Computed values

## Al₀.₃₇₅Ga₀.₆₂₅As₀.₃₁₂₅Sb₀.₆₈₇₅/GaSb interface grown on In₀.₈₇₅Ga₀.₁₂₅As(001)
HSE06 + SOC results
valence band offset of the first layer with respect to the second layer: -0.332 eV
calculated band gap of the second layer: 0.656 eV

## BaSn0.25Ti0.75O3/AgNbO3 on GdScO3(001)
a dielectric-dependent hybrid + SOC results
valence band offset of the first layer with respect to the second layer: -0.688 eV
calculated band gap of the first layer: 3.521 eV
calculated band gap of the second layer: 2.268 eV

## β-Al₀.₇₅In₀.₂₅GaO₃/β-Ga₂O₃ interface grown on β-Ga₂O₃(001)
a dielectric-dependent hybrid + SOC results
remark: this method failed a lab check: barrier for holes
valence band offset of the first layer with respect to the second layer: -0.013 eV

## Ge/InAlAs (In fraction 0.125) interface grown on Ge(110)
HSE06 + SOC results
valence band offset of the first layer with respect to the second layer: 1.057 eV
calculated band gap of the first layer: 0.716 eV
calculated band gap of the second layer: 1.811 eV

## BaTiO₃/SrTiO₃ interface grown on BaTiO₃(001)
a dielectric-dependent hybrid + SOC results
valence band offset of the first layer with respect to the second layer: 0.0160 eV
calculated band gap of the first layer: 3.19 eV
calculated band gap of the second layer: 3.37 eV
lab value: the interface of SrTiO3 with BaTiO3: valence band offset = 0 eV (in size)

## BiScO₃/K₀.₅Na₀.₅SbO₃ interface grown on KTaO₃(001)
a dielectric-dependent hybrid + SOC results
valence band offset of the first layer with respect to the second layer: 1.06 eV
calculated band gap of the first layer: 3.52 eV
calculated band gap of the second layer: 1.95 eV

## Ba₀.₅Sr₀.₅TiO₃/KTaO₃ interface grown on K₀.₅Ag₀.₅TaO₃(001)
a dielectric-dependent hybrid + SOC results
valence band offset of the first layer with respect to the second layer: 0.438 eV
calculated band gap of the first layer: 3.28 eV
calculated band gap of the second layer: 3.81 eV

## β-Al1.25Ga0.75O3/β-Al0.75Ga1.25O3 on β-Al0.75Ga1.25O3(−201)
a dielectric-dependent hybrid + SOC results
remark: this method failed a lab check: barrier for holes
valence band offset of the first layer with respect to the second layer: -0.155 eV

## Sr₀.₅Pb₀.₅Sn₀.₂₅Ge₀.₇₅O₃/CaHf₀.₅Sn₀.₅O₃ interface grown on KTaO₃(001)
a dielectric-dependent hybrid + SOC results
valence band offset of the first layer with respect to the second layer: 1.163 eV
calculated band gap of the first layer: 1.859 eV
calculated band gap of the second layer: 6.796 eV

## Al0.1875Ga0.8125N/In0.3125Al0.5Ga0.1875N on Al0.1875Ga0.8125N(10−10)
HSE06 + SOC results
remark: this method failed a lab check: barrier for holes
valence band offset of the first layer with respect to the second layer: -0.291 eV

## LaGaO3/La0.5Bi0.5GaO3 on La0.5Y0.5ScO3(001)
a dielectric-dependent hybrid + SOC results
valence band offset of the first layer with respect to the second layer: -0.641 eV
calculated band gap of the first layer: 5.439 eV
calculated band gap of the second layer: 4.117 eV

## ZnO/MgZnO (Mg fraction 0.375) interface grown on Mg₀.₃₇₅Zn₀.₆₂₅O(0001)
HSE06 + SOC results
remark: this method failed a lab check: barrier for holes
valence band offset of the first layer with respect to the second layer: 0.366 eV

## β-Al0.5In0.25Ga1.25O3/β-In0.25Ga1.75O3 on β-Al0.5In0.25Ga1.25O3(001)
a dielectric-dependent hybrid + SOC results
remark: this method failed a lab check: barrier for holes
valence band offset of the first layer with respect to the second layer: 0.0513 eV

## β-Al0.25In0.5Ga1.25O3/β-(In0.125Ga0.875)2O3 interface grown on β-(In0.125Ga0.875)2O3(2̄01)
a dielectric-dependent hybrid + SOC results
remark: this method failed a lab check: barrier for holes
valence band offset of the first layer with respect to the second layer: 0.214 eV

## AlGaN (Al fraction 0.625)/AlGaN (Al fraction 0.75) interface grown on AlN(101̄0)
HSE06 + SOC results
remark: this method failed a lab check: barrier for holes
valence band offset of the first layer with respect to the second layer: 0.129 eV

## β-Al0.75In0.5Ga0.75O3/β-Ga2O3 on β-Ga2O3(010)
a dielectric-dependent hybrid + SOC results
remark: this method failed a lab check: barrier for holes
valence band offset of the first layer with respect to the second layer: 0.0537 eV

## Sr₀.₅Pb₀.₅HfO₃/KNbO₃ interface grown on Sr₀.₅Pb₀.₅HfO₃(001)
a dielectric-dependent hybrid + SOC results
valence band offset of the first layer with respect to the second layer: 0.467 eV
calculated band gap of the first layer: 4.271 eV
calculated band gap of the second layer: 2.697 eV

## La0.5Bi0.5ScO3/KTa0.25Sb0.75O3 on La0.5Bi0.5ScO3(001)
a dielectric-dependent hybrid + SOC results
valence band offset of the first layer with respect to the second layer: 1.307 eV
calculated band gap of the first layer: 3.841 eV
calculated band gap of the second layer: 2.615 eV

## Ge0.96875Sn0.03125/Al0.375Ga0.625P0.5Sb0.5 on GaAs(110)
HSE06 + SOC results
valence band offset of the first layer with respect to the second layer: 0.475 eV
calculated band gap of the first layer: 0.579 eV
calculated band gap of the second layer: 1.083 eV

## In0.4375Al0.5625P/Al0.1875Ga0.8125As on GaAs(001)
HSE06 + SOC results
valence band offset of the first layer with respect to the second layer: -0.701 eV
calculated band gap of the first layer: 2.177 eV
calculated band gap of the second layer: 1.534 eV